We ran r²SCAN on rhombohedral Ni3S2 and found that its volume of the conventional unit cell (hexagonal axes) is 198.0 Å³ and its number of atoms in the cell is 15.
We ran LDA on Mo3Au (Fm-3m) and found that its unit-cell volume is 248.4 Å³ and its number of atoms in the cell is 16.
When CoPd2IrGe8 (C2) is calculated with LDA, the unit-cell volume is 380.2 Å³ and the number of formula units Z is 2.
We ran PET-OMat-S (machine-learned potential) on BiInS3 (P21/m) and found that its unit cell volume (10 atoms) is 264.9 Å³.